Calculated properties

Task: estimate the GGA-PBEsol result for ZrMnPt2 in Pmmm (remark: not the ground state).
Answer: cell volume V 61.69 Å³ and number of atoms in the cell 4

Task: estimate the r²SCAN result for CaLaC in C2/m.
Answer: cell volume V (12 atoms) 377.3 Å³ and volume per atom 31.44 Å³

Q: What does r2SCAN+D3(BJ) give for HfZrTaTe₆ in P3m1?
A: The cell volume V is 264.3 Å³ and the number of formula units Z is 1.

Q: What does MACE-MPA-0 (machine-learned potential) give for TiTaGe in P6̄2m?
A: The cell volume V (9 atoms) is 144.9 Å³ and the volume per atom is 16.10 Å³.

Q: What does r2SCAN+rVV10 give for Ba6AgI5 in C2/m?
A: The cell volume V is 1009 Å³ and the number of atoms in the cell is 24.

Q: What does HSEsol give for Cs16Ag8LaSc7Br48 in Fm-3m?
A: The cell volume V is 10530 Å³ and the number of formula units Z is 4.

Q: What does PET-OMAD-S (machine-learned potential) give for KBiSeTe in R3m?
A: The cell volume V (hexagonal axes, Z = 3) is 394.4 Å³.

Q: What does r²SCAN give for CeCoGa in C2/m?
A: The cell volume V (Z = 4) is 217.6 Å³ and the volume per atom is 18.13 Å³.

Q: What does GGA-PBEsol give for Pt₇Cu in Fm3̄m?
A: The cell volume V (32 atoms) is 466.0 Å³.

Task: estimate the r2SCAN+rVV10 result for Zn2BeMoN4 in Pna21.
Answer: cell volume V (Z = 4) 347.2 Å³ and volume per atom 10.85 Å³

Task: estimate the GGA-PBEsol result for BaIn₆Ga₂ in P4/mmm.
Answer: cell volume V 229.9 Å³ and number of atoms in the cell 9

Q: What does rev-vdW-DF2 give for ordered W₀.₂₅Mo₀.₇₅Te₂ in Pmm2?
A: The cell volume V (12 atoms) is 304.9 Å³ and the volume per atom is 25.41 Å³.

Task: estimate the HSE06 result for Fe₂Se₃ in R3̄c.
Answer: cell volume V (hexagonal axes) 482.6 Å³, number of atoms in the cell 30 and volume per atom 16.09 Å³

Task: estimate the GFN1-xTB (tight binding) result for TaWMo₂S₈ in P6̄m2.
Answer: cell volume V (Z = 1) 208.1 Å³

Task: estimate the PET-MAD-S 1.6 (machine-learned potential) result for AlBP₂ in P4̄m2.
Answer: cell volume V 63.12 Å³ and number of formula units Z 1

Q: What does GGA-PBEsol give for Pb2HgSnTe3Se in Pm?
A: The cell volume V is 246.2 Å³ and the number of atoms in the cell is 8.

Task: estimate the r²SCAN result for Hg6SeSTe4 in C2.
Answer: cell volume V (Z = 2) 747.2 Å³

Task: estimate the r²SCAN result for Sc₅Mg₂Ir₂Au in P4/mbm.
Answer: cell volume V (Z = 2) 421.0 Å³

Task: estimate the r²SCAN result for Nb8Fe7IrSb8 in F-43m.
Answer: cell volume V (96 atoms) 1696 Å³ and volume per atom 17.67 Å³

Task: estimate the PET-MAD-S 1.6 (machine-learned potential) result for Mg6STeSe4 in C2/m.
Answer: cell volume V 504.4 Å³ and number of formula units Z 2

Q: What does r2SCAN+rVV10 give for Zr₂N₂Te in Pnma?
A: The cell volume V is 325.4 Å³ and the number of formula units Z is 4.

Q: What does PET-MAD-S 1.6 (machine-learned potential) give for CGeSi₃ in R3m?
A: The cell volume V (hexagonal axes, 30 atoms) is 491.3 Å³.

Task: estimate the PBE+D3(BJ) result for 1T-TiSe2 in P-3m1.
Answer: cell volume V 61.38 Å³, number of atoms in the cell 3 and volume per atom 20.46 Å³

Q: What does PET-MAD-S 1.6 (machine-learned potential) give for Si₂CGe in Cm?
A: The cell volume V is 236.9 Å³ and the number of atoms in the cell is 16.

Q: What does PET-OMat-S (machine-learned potential) give for Rh3Ni4 in I4/mmm?
A: The cell volume V is 172.5 Å³ and the number of atoms in the cell is 14.

Task: estimate the r²SCAN result for Sr6Ca2ScO9 in P-31m.
Answer: cell volume V (18 atoms) 277.9 Å³

Q: What does r²SCAN give for Sc₄AsTe₄ in C2/m?
A: The cell volume V is 478.1 Å³ and the number of atoms in the cell is 18.

Task: estimate the r²SCAN result for V2Pd6Cu in Fmmm.
Answer: cell volume V (36 atoms) 513.4 Å³

Task: estimate the r²SCAN result for Na(BH₄)₂ in P3̄m1.
Answer: cell volume V (11 atoms) 99.11 Å³

Task: estimate the r²SCAN result for SrPt₂Ga₂ in I4/mmm.
Answer: cell volume V 194.7 Å³, number of atoms in the cell 10 and volume per atom 19.47 Å³

Q: What does PET-OMat-S (machine-learned potential) give for Cs₂BaHfS₄ in P3̄m1?
A: The cell volume V is 249.3 Å³ and the number of formula units Z is 1.

Q: What does MACE-MPA-0+D3(BJ) (machine-learned potential) give for CdZnO2 in Cm?
A: The cell volume V is 226.6 Å³ and the number of formula units Z is 4.